{"formula": "Zr3Pt2", "sg": "P4/mbm", "xc": "r2SCAN meta-GGA", "atomic volume [Å3/atom]": 20}
{"formula": "SnRbSbSe3", "sg": "P21/m, no. 11", "xc": "r²SCAN+rVV10", "minimum tin–selenium bond distance d_min [Å]": 2.67, "minimum antimony–selenium bond distance d_min [Å]": 2.72, "minimum rubidium–selenium bond distance d_min [Å]": 3.45}
{"formula": "Sc2ZnS4 thiospinel", "case": "Zr incorporated on the Sc sublattice (Zr(Sc))", "xc": "HSE06 hybrid DFT", "transition level ε(+/0) measured from the VBM [eV]": 1.55, "donor ionization energy (+/0) [eV]": 0.02}
{"formula": "Ti2Sr2BaO7", "sg": "I4/mmm, no. 139", "case": "mobile holes (h⁺)", "xc": "r²SCAN with spin–orbit coupling", "Seebeck coefficient (1e+18 cm⁻³ doping, 900 K) [uV/K]": 847, "Seebeck coefficient (1e+19 cm⁻³ doping, 900 K) [uV/K]": 649, "Seebeck coefficient (1e+20 cm⁻³ doping, 900 K) [uV/K]": 452, "Seebeck coefficient (1e+21 cm⁻³ doping, 900 K) [uV/K]": 263}
{"formula": "InRuScY", "sg": "P4mm, no. 99", "xc": "r2SCAN meta-GGA", "K_0 [GPa]": 91}
{"formula": "NbV3Hf2N6", "sg": "P-6m2, no. 187", "xc": "HSE06 hybrid DFT", "density of states within about 0.4 eV of the Fermi energy [states/eV per atom]": 0.268}
{"formula": "MgZrIrAl", "sg": "F-43m", "xc": "HSE06 hybrid DFT", "computed band gap [eV]": 1.4}
{"formula": "H6O2TeCl6", "sg": "R-3, no. 148", "xc": "TASK", "computed TASK lowest direct band gap minus fundamental band gap [eV]": 0.20}
{"formula": "InAgHf4", "sg": "Cmmm, no. 65", "xc": "r2SCAN meta-GGA", "EFG tensor eigenvalue V_zz for Ag [×10²¹ V/m²]": -9.60, "Ag-site field-gradient asymmetry parameter": 0.01, "EFG tensor eigenvalue V_zz for In [×10²¹ V/m²]": -13.2, "In-site field-gradient asymmetry parameter": 0.02, "absolute value of eQV_zz/h at the indium nucleus [MHz]": 247, "highest nuclear quadrupole resonance frequency of indium [MHz]": 41.2}
{"formula": "beta-silicon nitride", "case": "Ce incorporated on the Si sublattice (Ce(Si))", "xc": "DD-RSH-CAM", "acceptor ionization energy (0/-) [eV]": 3.72, "transition level ε(0/-) measured down from the CBM [eV]": 3.19, "transition level ε(-/2-) measured from the VBM [eV]": 6.62, "transition level ε(-/2-) measured down from the CBM [eV]": 0.30, "transition level ε(2-/3-) measured from the VBM [eV]": 6.91, "transition level ε(2-/3-) measured down from the CBM [eV]": 0.00}
{"formula": "m-zirconia", "case": "F-F pair (F(i)–F(O))", "xc": "HSE06 hybrid DFT", "remark": "F_O–F_i can rearrange into a lower defect", "net spin magnetic moment m_s at defect charge +1 [Bohr magnetons]": 1, "net spin magnetic moment m_s at defect charge 0 [Bohr magnetons]": 0, "net spin magnetic moment m_s at defect charge -1 [Bohr magnetons]": 1}
{"formula": "CdZn3S2Te2", "sg": "Pm", "xc": "PET-MAD-S 1.6 (machine-learned potential)", "remark": "without LO-TO splitting", "ω_max(Γ) [cm⁻¹]": 292}
{"formula": "Sc4BiTe3", "sg": "P63/mmc, no. 194", "xc": "r²SCAN+rVV10", "density [g/cm^3]": 6.22, "decomposition energy (negative if stable) [meV/atom]": 4, "cohesive energy [eV per atom]": 4.61, "total density of states (TDOS) at E_F [per eV per atom]": 0.54}
{"formula": "Mg4Pd3", "sg": "R-3", "xc": "r2SCAN meta-GGA", "shear modulus μ [GPa]": 32.7, "Young's modulus of elasticity [GPa]": 87.4, "ν": 0.34, "density [g/cm^3]": 6.04, "bulk modulus [GPa]": 90.4, "universal elastic anisotropy index": 2.9}
{"formula": "PtPd2Ca2", "sg": "C2/c, no. 15", "xc": "r2SCAN meta-GGA", "plasma energy ħω_p [eV]": 3.05, "root mean square (RMS) electron velocity on the Fermi surface [×10⁵ m/s]": 4.73, "λ × ρ_0 [×10⁻¹⁶ Ω m²]": 27.0, "minimum plasma frequency [eV]": 2.64, "Drude plasma energy (maximum over directions) [eV]": 3.62, "resistivity scaling figure of merit ρλ for the best axis [×10⁻¹⁶ Ω m²]": 18.3}
{"formula": "calcium monocarbide", "sg": "P4/mmm, no. 123", "xc": "r2SCAN meta-GGA", "nearest-neighbour C–C distance [Å]": 1.28, "minimum calcium–carbon bond distance d_min [Å]": 2.48}